Calculated properties

C$_{10}$H$_{10}$Cl$_{2}$Cr$_{2}$N$_{2}$O$_{6}$ (P2$_{1}$/c) was studied in r²SCAN+rVV10, where its quadrupole coupling size (Cr) equals 26.6 MHz, its highest NQR line (Cr) equals 13.3 MHz, its field gradient Vzz (Cl) equals 15.0 ×10²¹ V/m², its field gradient's asymmetry (Cl) equals 0.08, its quadrupole coupling size (Cl) equals 29.6 MHz and its highest NQR line (Cl) equals 14.8 MHz.
AgAlBr$_{2}$Cl$_{2}$ (P1) was studied in HSE, where its calculated least direct gap equals 4.92 eV and its calculated band gap with spin-orbit coupling equals 4.69 eV.